Simulation summary

Within r²SCAN, Fe(Ga)-P(N) in wurtzite gallium nitride [P6_3mc, No. 186] is found to have an E_bind for (Fe(Ga)-P(N))^+ formed from Fe(Ga)^0 + P(N)^+ (> 0 is attractive) of 1.02 eV, an E_bind for (Fe(Ga)-P(N))^0 formed from Fe(Ga)^0 + P(N)^0 (> 0 is attractive) of 0.19 eV and an E_bind for (Fe(Ga)-P(N))^- formed from Fe(Ga)^- + P(N)^0 (> 0 is attractive) of 0.41 eV.
Mg(Zr)-Si(Zr) in monoclinic zirconia was studied in PBE0 (remark: some electrons of Mg_Zr–Si_Zr(-3) may be the host's own), where its E_bind for (Mg(Zr)-Si(Zr))^3- formed from Mg(Zr)^2- + Si(Zr)^- (> 0 is attractive) equals 0.26 eV.
Within HSE06, Ca on Y's site next to a vacancy of Y in cubic Y2O3 [Ia-3] (remark: Ca_Y–v_Y(-4) may not be converged) is found to have an E_bind for (Ca(Y)-V(Y))^4- formed from Ca(Y)^- + V(Y)^3- (> 0 is attractive) of -0.94 eV.
Si on Hf's site next to W on Hf's site in monoclinic HfO2 [P21/c] was studied in HSE06 (remark: some electrons of Si_Hf(-2) may be the host's own; some electrons of W_Hf(-3) may be the host's own), where its E_bind for Fermi energy at the conduction band edge (> 0 is attractive) equals -0.74 eV.
F(O)-N(O) in cassiterite (tin dioxide) was studied in r²SCAN, where its E_bind for (F(O)-N(O))^+ formed from F(O)^+ + N(O)^0 (> 0 is attractive) equals 0.14 eV and its E_bind for (F(O)-N(O))^0 formed from F(O)^+ + N(O)^- (> 0 is attractive) equals 0.72 eV.
Within HSE06, V(Si)-V(Si) in zinc blende Si0.5Ge0.5 [F-43m, No. 216] (long-range-ordered alloy) (remark: v_Si–v_Si(0) can rearrange into a lower defect; v_Si–v_Si can rearrange into a lower defect) is found to have an E_bind for Fermi energy at mid-gap (> 0 is attractive) of 0.52 eV and an E_bind for neutral defects (> 0 is attractive) of 0.87 eV.
As on Ge's site next to Bi on Ge's site in diamond-cubic Ge [Fd-3m] was studied in HSE06, where its E_bind for Fermi energy at the valence band edge (> 0 is attractive) equals -0.34 eV, its E_bind for Fermi energy at mid-gap (> 0 is attractive) equals -0.23 eV, its E_bind for Fermi energy at the conduction band edge (> 0 is attractive) equals 0.52 eV and its E_bind for neutral defects (> 0 is attractive) equals 0.52 eV.
P(Si)-Si(Hf) in hafnon (hafnium silicate) was studied in HSE06 (remark: the host may rearrange around Si_Hf(+2)), where its E_bind for Fermi energy at the valence band edge (> 0 is attractive) equals -0.36 eV.
S(O)-Na(i) in alpha-quartz silica was studied in PBE0 (remark: S_O–Na_i(+3) may not be converged; the host may rearrange around S_O–Na_i(+3); S_O(+2) may not be converged; the host may rearrange around S_O(+2)), where its E_bind for (S(O)-Na(i))^3+ formed from S(O)^2+ + Na(i)^+ (> 0 is attractive) equals -1.75 eV.
Within PBE0, Ge(Al)-La(Al) in sapphire (alumina) is found to have an E_bind for (Ge(Al)-La(Al))^3+ formed from Ge(Al)^+ + La(Al)^2+ (> 0 is attractive) of -0.29 eV, an E_bind for (Ge(Al)-La(Al))^2+ formed from Ge(Al)^+ + La(Al)^+ (> 0 is attractive) of 0.01 eV, an E_bind for (Ge(Al)-La(Al))^+ formed from Ge(Al)^+ + La(Al)^0 (> 0 is attractive) of 0.32 eV and an E_bind for (Ge(Al)-La(Al))^- formed from Ge(Al)^- + La(Al)^0 (> 0 is attractive) of 0.27 eV.
Within HSE06, C on Si's site next to F on C's site in 4H-SiC [P63mc] is found to have an E_bind for (C(Si)-F(C))^3+ formed from C(Si)^0 + F(C)^3+ (> 0 is attractive) of 1.77 eV, an E_bind for (C(Si)-F(C))^2+ formed from C(Si)^0 + F(C)^2+ (> 0 is attractive) of 2.09 eV, an E_bind for (C(Si)-F(C))^+ formed from C(Si)^0 + F(C)^+ (> 0 is attractive) of 1.33 eV, an E_bind for (C(Si)-F(C))^0 formed from C(Si)^0 + F(C)^0 (> 0 is attractive) of 2.22 eV, an E_bind for (C(Si)-F(C))^- formed from C(Si)^0 + F(C)^- (> 0 is attractive) of 2.37 eV and an E_bind for (C(Si)-F(C))^3- formed from C(Si)^0 + F(C)^- + 2 e⁻ (> 0 is attractive) of 2.39 eV.
Within HSE06, S(As)-Si(As) in zinc blende gallium arsenide [F-43m, No. 216] is found to have an E_bind for Fermi energy at the valence band edge (> 0 is attractive) of 0.30 eV, an E_bind for Fermi energy at mid-gap (> 0 is attractive) of 0.30 eV, an E_bind for Fermi energy at the conduction band edge (> 0 is attractive) of 0.30 eV and an E_bind for neutral defects (> 0 is attractive) of 1.65 eV.
Hf(Al)-Ti(Al) in wurtzite aluminum nitride [P6_3mc, No. 186] was studied in PBE0, where its E_bind for (Hf(Al)-Ti(Al))^2+ formed from Hf(Al)^+ + Ti(Al)^+ (> 0 is attractive) equals -0.51 eV, its E_bind for (Hf(Al)-Ti(Al))^+ formed from Hf(Al)^+ + Ti(Al)^0 (> 0 is attractive) equals 0.21 eV, its E_bind for (Hf(Al)-Ti(Al))^0 formed from Hf(Al)^0 + Ti(Al)^0 (> 0 is attractive) equals 1.00 eV and its E_bind for (Hf(Al)-Ti(Al))^- formed from Hf(Al)^0 + Ti(Al)^- (> 0 is attractive) equals 0.91 eV.
Hf(In)-F(i) in IGZO (InGaZnO4) [P2/m, No. 10] (long-range-ordered alloy) was studied in PBE0 (remark: Hf_In–F_i can rearrange into a lower defect; F_i can rearrange into a lower defect), where its E_bind for (Hf(In)-F(i))^0 formed from Hf(In)^+ + F(i)^- (> 0 is attractive) equals 0.35 eV.
Within HSE06, Ca(Ga)-Sn(Ga) in beta-gallium oxide [C2/m, No. 12] is found to have an E_bind for (Ca(Ga)-Sn(Ga))^+ formed from Ca(Ga)^0 + Sn(Ga)^+ (> 0 is attractive) of 0.16 eV and an E_bind for (Ca(Ga)-Sn(Ga))^0 formed from Ca(Ga)^- + Sn(Ga)^+ (> 0 is attractive) of 0.46 eV.
Within r²SCAN, Al(Si)-V(Si) in silicon-I is found to have an E_bind for (Al(Si)-V(Si))^+ formed from Al(Si)^- + V(Si)^2+ (> 0 is attractive) of 1.63 eV, an E_bind for (Al(Si)-V(Si))^0 formed from Al(Si)^- + V(Si)^+ (> 0 is attractive) of 1.49 eV, an E_bind for (Al(Si)-V(Si))^- formed from Al(Si)^- + V(Si)^0 (> 0 is attractive) of 1.26 eV and an E_bind for (Al(Si)-V(Si))^2- formed from Al(Si)^- + V(Si)^- (> 0 is attractive) of 1.03 eV.
F(O)-H(i) in hexagonal germanium dioxide was studied in PBE0, where its E_bind for (F(O)-H(i))^2+ formed from F(O)^+ + H(i)^+ (> 0 is attractive) equals -0.39 eV and its E_bind for (F(O)-H(i))^0 formed from F(O)^- + H(i)^+ (> 0 is attractive) equals 1.21 eV.
Be(In)-S(P) in cubic indium phosphide [F-43m, No. 216] was studied in HSE06, where its E_bind for Fermi energy at the valence band edge (> 0 is attractive) equals 0.35 eV, its E_bind for Fermi energy at mid-gap (> 0 is attractive) equals 0.35 eV, its E_bind for Fermi energy at the conduction band edge (> 0 is attractive) equals 0.35 eV and its E_bind for neutral defects (> 0 is attractive) equals 1.71 eV.
Mg on Si's site next to interstitial O in beta-Si3N4 [P63/m] was studied in HSE06 (remark: Mg_Si–O_i(0) can rearrange into a lower defect; Mg_Si–O_i can rearrange into a lower defect), where its E_bind for neutral defects (> 0 is attractive) equals 1.40 eV.
Within HSE06, Ag(Zn)-V(S) in zinc blende ZnS [F-43m, No. 216] is found to have an E_bind for (Ag(Zn)-V(S))^+ formed from Ag(Zn)^- + V(S)^2+ (> 0 is attractive) of 1.31 eV and an E_bind for (Ag(Zn)-V(S))^- formed from Ag(Zn)^- + V(S)^0 (> 0 is attractive) of 1.45 eV.
Within PBE0, Ga(In)-V(In) in bixbyite indium oxide (remark: Ga_In–v_In(+2) can rearrange into a lower defect; the host may rearrange around Ga_In–v_In(+2); v_In(+2) can rearrange into a lower defect; the host may rearrange around v_In(+2)) is found to have an E_bind for (Ga(In)-V(In))^2+ formed from Ga(In)^0 + V(In)^2+ (> 0 is attractive) of 0.41 eV.
N(Te)-H(i) in sphalerite zinc telluride was studied in HSE06, where its E_bind for Fermi energy at the valence band edge (> 0 is attractive) equals 2.30 eV, its E_bind for Fermi energy at mid-gap (> 0 is attractive) equals 2.30 eV and its E_bind for neutral defects (> 0 is attractive) equals 3.90 eV.
Within r²SCAN, N(O)-Zr(La) in hexagonal lanthanum oxide (remark: the host may rearrange around N_O–Zr_La(+6); N_O–Zr_La(+6) may not be converged; the host may rearrange around N_O(+5); N_O(+5) may not be converged) is found to have an E_bind for (N(O)-Zr(La))^6+ formed from N(O)^5+ + Zr(La)^+ (> 0 is attractive) of 0.37 eV.
Within r²SCAN, Y(Hf)-V(O) in ordered Hf0.5Zr0.5O2 [Pc, No. 7] (long-range-ordered alloy) is found to have an E_bind for (Y(Hf)-V(O))^+ formed from Y(Hf)^- + V(O)^2+ (> 0 is attractive) of 0.66 eV, an E_bind for (Y(Hf)-V(O))^0 formed from Y(Hf)^- + V(O)^+ (> 0 is attractive) of 0.54 eV, an E_bind for (Y(Hf)-V(O))^- formed from Y(Hf)^- + V(O)^0 (> 0 is attractive) of 0.08 eV and an E_bind for (Y(Hf)-V(O))^3- formed from Y(Hf)^- + V(O)^2- (> 0 is attractive) of -0.13 eV.